Within HSE06+D3, CaOBr (C2/m) is found to have an atomic volume of 22 Å3/atom.